First-principles data

Task: estimate the PBEsol result for GaAl2N3 (I4/mmm) (+1% uniaxial strain along [100]).
Answer: lattice constant c 12.29 Å, density 5.243 g/cm³, mean distance to the nearest neighbour 2.025 Å, shortest distance from Ga to its first shell of neighbours 2.066 Å, longest distance from Ga to its first shell of neighbours 2.081 Å and mean transverse strain -0.176 %

Task: estimate the PBEsol result for ordered Mg$_{0.5}$Zn$_{0.5}$O (#166) (+0.8% uniaxial strain parallel to [1$\bar{1}$00]).
Answer: lattice constant c 14.59 Å, density 5.280 g/cm³, mean distance to the nearest neighbour 2.109 Å, shortest distance from O to its first shell of neighbours 2.101 Å, longest distance from O to its first shell of neighbours 2.156 Å and mean transverse strain -0.209 %